At the DFT (r2SCAN) level, monoclinic NiPdY3 in No. 12 shows an average volume of yttrium atoms by Bader partitioning of 19.6 Å3, an average volume of nickel atoms by Bader partitioning of 27.7 Å3 and an average volume of palladium atoms by Bader partitioning of 32.2 Å3.